We ran r²SCAN on GdRuRhGe2 (I-4m2) and found that its E above hull is 0.0 meV/atom, its energy of cohesion is 5.54 eV atom⁻¹, its DOS(E_F) is 0.33 per eV per atom, its band value of the electronic specific heat coefficient is 3.90 mJ/(mol K²) and its D_calc is 9.50 g/cm3. We ran GGA-PBEsol on orthorhombic Sc₂AlN₃ (Immm) and found that its lowest zone-centre optic mode frequency (negative when imaginary) is 125.1 1/cm, its coefficient of linear expansion at 300 K averaged over the three principal axes is 9.797 10⁻⁶/K, its thermodynamic Grüneisen parameter γ_th at 300 K is 2.191, its heat capacity at constant pressure (300 K) is 113.04 J/(mol K) and its S(298.15 K) is 90.24 J/(mol K). We ran PBEsol+DMFT on orthorhombic TiZr₂C₂ (Immm) and found that its electronic specific heat coefficient is 6.775 mJ/(mol K²). We ran PBEsol+DMFT on orthorhombic Ba₃CaRu₄O₁₂ (Amm2) and found that its electronic specific heat coefficient is 119.02 mJ/(mol K²). We ran PBEsol+DMFT on Co3Pt4Cu5 (P3m1) and found that its electronic specific heat coefficient is 122.5 mJ/(mol K²). We ran PBEsol+DMFT on tetragonal LaCoPdSb₂ (P4/nmm) and found that its electronic specific heat coefficient is 6.655 mJ/(mol K²). We ran PBEsol+DMFT on orthorhombic CoNi₃Se₂S₂ (Cmm2) and found that its electronic specific heat coefficient is 25.448 mJ/(mol K²). We ran r2SCAN+rVV10 on tetragonal La₂AgSb₄ (P4̄m2) and found that its E above hull is 71 meV/atom, its energy of cohesion is 4.13 eV atom⁻¹, its DOS(E_F) is 0.45 per eV per atom, its band value of the electronic specific heat coefficient is 7.42 mJ/(mol K²), its D_calc is 7.16 g/cm3 and its ΔE_f with SOC is -0.875 eV atom⁻¹.